DFT results

We ran r2SCAN+rVV10 on PbBa4TeBr2 (P2/m, #10) and found that its wavelength of the reflectance dip is 440 nm and its dip reflectance is 19 %.

When Au2RhY5 (Pbam, #55) is calculated with DFT (r2SCAN), the unscreened intraband plasma energy is 2.17 eV, the minimum Drude plasma frequency over polarization directions is 1.70 eV, the lowest plasmon excitation energy is 12.15 eV, the plasmonic quality factor −ε1/ε2 at 633 nm is 0.23, the percentage of solar radiation absorbed by an opaque slab is 45 % and the luminous transmittance T_lum for a 10 nm thin film is 36 %.

When chalcopyrite cadmium tin phosphide is calculated with r2SCAN0, the Debye temperature θD is 302 K. In the lab, it shows a Debye temperature of 264 K (chalcopyrite).

When SnRh2Mg4Si (P-6m2, #187) is calculated with DFT (r2SCAN), the DOS at the Fermi level (SOC included) is 0.25 per eV per atom.

When AgPd2O4 (C2/m) is calculated with DFT (r2SCAN), the average volume of silver atoms by Bader partitioning is 20.1 Å³, the average volume of palladium atoms by Bader partitioning is 12.1 Å³ and the average volume of oxygen atoms by Bader partitioning is 12.2 Å³.

When C12H20CoN2O12 (C2/m, #12) (at a pressure of 1.5 GPa) is calculated with vdW-DF-C09, the magnetization M is 0.06 μ_B/atom.

When SrMgPt2Ga (I-4m2) is calculated with DFT (r2SCAN), the G is 28.1 GPa, the Young's modulus is 76.4 GPa, the Poisson's ratio (μ) is 0.36, the theoretical density is 9.24 g/cm3, the bulk modulus −V(∂P/∂V) is 89.1 GPa and the A^U is 0.15.

When a-Se0.5S0.35Si0.15 is calculated with DFT (r2SCAN) (remark: a learned potential made the glass), the low-frequency dielectric constant is 5.53.

We ran r2SCAN+rVV10 on ScCaSr2Se4 (P2/m, #10) and found that its occupation n_3d per Sc atom is 1.8, its occupied Sc 3d band centre relative to EF is -3.16 eV, its occupation n_4p per Se atom is 5.2 and its occupied Se 4p band centre relative to EF is -4.29 eV.

When NaInI4O12 (P21/c, #14) is calculated with r2SCAN+rVV10, the mean Bader charge on sodium atoms is 0.90 e, the mean Bader charge on indium atoms is 2.09 e, the mean Bader charge on iodine atoms is 2.74 e and the mean Bader charge on oxygen atoms is -1.16 e.

We ran DFT (r2SCAN) on Cu4PdLa (F-43m, #216) and found that its computed band gap Eg is 0.00 eV.

When Hf3Ta2WN6 (P3m1) (+3% uniaxial strain along [11-20]) is calculated with PET-MAD-S 1.6 (machine-learned potential), the E_strained − E_unstrained is 11.99 meV atom⁻¹ and the uniaxial stress (+ tensile, − compressive) is 11.52 GPa.